Simulation summary

At the HSEsol level, LiBa24Sb6I29 in C2/m shows a net magnetic moment of 0.0 μB/atom.